According to r2SCAN+rVV10, Sn4Zn4Te3Se5 [Cmm2, #35] (Cmm2-type order, 42% pairs of dissimilar atoms) has a formation energy of -0.4 eV/atom.
According to HSEsol, LiAlSiSe4 [I-4] has a formation energy of -0.9 eV/atom.
According to SevenNet-0 (machine-learned potential), CoPtCu [P4mm, #99] has a formation energy of 0.0 eV/atom.
At the MACE-MPA-0 (machine-learned potential) level, Sn5Ge4Si [I-4, #82] shows a formation energy of 0.0 eV/atom.
According to DFT (PBEsol), Cu2CaGeSe4 [I-42m, #121] has a formation energy of -0.6 eV/atom.
According to r2SCAN meta-GGA, orthorhombic CuFe2S3 has a formation energy of -0.6 eV/atom.
According to r2SCAN+rVV10, C12H11BrO4 [P-1] has a formation energy of -0.3 eV/atom.
At the r2SCAN meta-GGA level, RuCuAl4 [R-3m, #166] shows a formation energy of -0.3 eV/atom.
According to DFT-LDA, Co4HfZrSi4 [Cmmm, #65] has a formation energy of -0.9 eV/atom.
According to r2SCAN meta-GGA, BAl3P2As2 [Cmm2, #35] has a formation energy of -0.4 eV/atom.
According to r2SCAN meta-GGA, Sc2GeSe [R-3m, #166] has a formation energy of -1.4 eV/atom.
According to r2SCAN meta-GGA, Hf3TiSi4 [Pm, #6] has a formation energy of -0.8 eV/atom.
At the DFT (PBEsol) level, Ti4Ga2GeC [P-6m2, #187] (superlattice period 2 + 2) shows a formation energy of -0.6 eV/atom.
At the OFR2 level, NbMo2Pt [Ama2, #40] (remark: doubtful: it includes the strain energy of another functional's geometry) shows a formation energy of -0.2 eV/atom.
At the DFT-LDA level, KNaMg2As2 [P4mm, #99] shows a formation energy of -0.7 eV/atom.
According to r2SCAN meta-GGA, Sc2ZrO [P6_3/mmc, #194] has a formation energy of -1.6 eV/atom.
According to r2SCAN+rVV10, In2TeO6 [P321, #150] has a formation energy of -1.6 eV/atom.
According to r2SCAN meta-GGA, TlSCN [Pbcm, #57] has a formation energy of 0.0 eV/atom. When it is measured, the formation enthalpy is 6.8 kcal/mol (single crystal, 298 K).
According to DFT (PBEsol), SrHfP2O8 [P-3, #147] has a formation energy of -2.9 eV/atom.
At the HSE06 hybrid DFT level, Fe7Re6 [R-3m, #166] (remark: doubtful) shows a formation energy of 0.2 eV/atom.
At the r2SCAN meta-GGA level, Ni4Pd5Cu [P4/mmm] shows a formation energy of 0.0 eV/atom.
According to r2SCAN meta-GGA, Hf3Ni5 [Cmcm, #63] has a formation energy of -0.5 eV/atom.
According to HSE06 hybrid DFT, Ti3AgGa2 [P4/mmm, #123] has a formation energy of -0.3 eV/atom.
At the r2SCAN meta-GGA level, Cr4B [P6_3mc, #186] shows a formation energy of 0.2 eV/atom.
According to SOGGA11, RbCuC2 [P4/mmm] (remark: doubtful: it relaxed to a cell whose proportions differ from the given one's by over 8%) has a formation energy of 0.3 eV/atom.
According to rev-vdW-DF2, fluorite-type SiO2 [Fm-3m, #225] has a formation energy of -1.8 eV/atom. Measurements on SiO2 (cristobalite) find a formation enthalpy of -909.5 kJ/mol (298 K, marked uncertain).
According to r2SCAN+rVV10, I-Cu2WS4 [I-42m, #121] has a formation energy of -0.5 eV/atom.
According to r2SCAN+U+rVV10, NiGa2Cl8 [C2/c] has a formation energy of -1.2 eV/atom.
According to mBEEF, Heusler Rh2CuSn has a formation energy of -0.4 eV/atom.
At the r2SCAN meta-GGA level, NaLaP2O7 [Pnma, #62] shows a formation energy of -2.9 eV/atom.
According to SCAN+rVV10, CdSe [P6_3/mmc, #194] (optimized from the NiAs prototype) has a formation energy of -0.5 eV/atom. Experimentally, CdSe (α, P63mc) has a formation enthalpy of -139 kJ/mol (298.15 K, from vapour pressure at 813-1013 K, Knudsen effusion).
At the r2SCAN+rVV10 level, C8H5BrCl3N3 [P21/m] shows a formation energy of 0.0 eV/atom.